DFT results

Compound  Symmetry  Method  Calculated band gap [eV]
rhombohedral Sn₂Ni₂TaSc  R3m, rhombohedral  HSE06  0.59